Simulation summary

When cubic ZrV4Mo (space group F-43m) is calculated with rev-vdW-DF2, the cell volume V (Z = 4) is 363.1 Å³ and the volume per atom is 15.13 Å³.

When cubic ScNi4Zn (space group F-43m) is calculated with WC, the cell volume V (24 atoms) is 297.2 Å³.

We ran EAM (force field) on cubic Fe7Co (space group Im-3m) and found that its conventional cell volume (16 atoms) is 186.3 Å³ and its volume per atom is 11.64 Å³.

When orthorhombic Ti3CN2 (space group Cmcm) is calculated with GFN1-xTB (tight binding), the unit cell volume (Z = 4) is 226.4 Å³.

We ran rVV10 on Sb3AsS2Se4 (space group Cm) and found that its unit-cell volume (Z = 2) is 525.4 Å³ and its volume per atom is 26.27 Å³.

We ran HSE06 on AgScGa (space group P63/mmc) and found that its unit cell volume (Z = 2) is 112.0 Å³.

When orthorhombic PbO2 (space group Pnma) is calculated with PBE, the unit cell volume is 160.1 Å³ and the number of formula units Z is 4.

We ran r2SCAN on orthorhombic Y2Hf3TiIr4 (space group C222) and found that its unit cell volume is 421.1 Å³ and its number of formula units Z is 2.

When W4Al3 (space group I4/mmm) is calculated with rSCAN, the unit cell volume is 215.6 Å³ and the number of atoms in the cell is 14.

We ran r²SCAN+rVV10 on triclinic Ag16Cd7RhGe8Te8Se24 (space group P1) and found that its volume of the unit cell is 1718 Å³, its number of atoms in the cell is 64 and its volume per atom is 26.85 Å³.

We ran SevenNet-0 (machine-learned potential) on KDyO2 (space group R-3m) and found that its volume of the unit cell (hexagonal axes, 12 atoms) is 197.6 Å³.

When orthorhombic InGaAlN3 (space group Cmc2_1) is calculated with PBEsol, the cell volume V (Z = 4) is 295.1 Å³.

When monoclinic CsNaCuP (space group P2_1/m) is calculated with LDA, the conventional cell volume (Z = 2) is 208.7 Å³.

When V3Sb2 (space group C2/m) is calculated with r2SCAN, the unit cell volume is 374.4 Å³ and the number of atoms in the cell is 20.

We ran r²SCAN+D3(BJ) on tetragonal MgSn3O4 (space group I4mm) and found that its unit cell volume (16 atoms) is 268.8 Å³ and its volume per atom is 16.80 Å³.

We ran r2SCAN on tetragonal GdTl (space group P4/mmm) and found that its unit cell volume is 54.84 Å³ and its number of formula units Z is 1.